[r2SCAN meta-GGA] Ta24W7Sb [Fmmm, #69], dilute limit of Sb doping: impurity solution enthalpy = 0.08 eV, dissolution energy per dopant atom at saturation = 0.99 eV, solute misfit volume ΔV = 4.8 Å^3